Computed values

Calculations on C2 Cl1 La2 in C2/c, #15 with r²SCAN+rVV10 yield a surface energy for the energetically favored orientation and termination of 0.64 J m-2.